DFT (r2SCAN) predicts that CoIr5 (space group P2/m) has a cell volume (Z = 1) of 82.08 Å³. DFT (r2SCAN) gives CdSiPBi (space group I2_12_12_1) a cell volume (Z = 4) of 427.0 Å³. DFT (LDA) gives Pb2TiNbO6 (space group P4/mmm) a cell volume of 123.8 Å³, a number of formula units Z of 1 and a volume per atom of 12.38 Å³. r2SCAN+D3(BJ) gives GaBAs2 (space group R3m) a cell volume (hexagonal axes) of 214.9 Å³ and a number of atoms in the cell of 12. DFT-PBEsol gives Ge2BiInTe5 (space group Cm) a cell volume (18 atoms) of 546.9 Å³ and a volume per atom of 30.38 Å³. DFT (r2SCAN) predicts that TaCuO3 (space group R-3c) has a cell volume (hexagonal axes, 30 atoms) of 330.0 Å³. TPSS gives B2 RuTi a cell volume of 28.69 Å³, a number of formula units Z of 1 and a volume per atom of 14.35 Å³. DFT-PBEsol predicts that Ga4N3P (space group P3m1) has a cell volume of 106.2 Å³ and a number of formula units Z of 1.